Computed values

Hf$_2$Nb$_2$CN$_3$ (Pmm2, No. 25) by PET-OMat-S (machine-learned potential) (remark: without LO-TO splitting) -> highest optical phonon frequency at Γ 595 1/cm
YSF (Pnma) by r²SCAN -> ΔH$_f$ -3.3 eV per atom